Calculated properties

| crystal | symmetry | functional | modulus of rigidity [GPa] | Young's modulus [GPa] |
|---|---|---|---|---|
| tetragonal ThCl2F2 | I41/amd | r2SCAN meta-GGA | 29 | 77 |